Computed values

Formula	Symmetry	Theory	Result
3C-silicon carbide	F-43m, cubic	DFT (r2SCAN)	unit cell volume 82.67 Å³; number of formula units Z 4
KSrGeO3F	P-6m2, hexagonal	DFT (PBEsol)	unit cell volume (7 atoms) 132.7 Å³
ScGa2Al3	P4/mmm, tetragonal	DFT (r2SCAN)	unit cell volume (Z = 2) 200.3 Å³; volume per atom 16.69 Å³
AlSnCu	Ima2	WC	unit cell volume (12 atoms) 208.3 Å³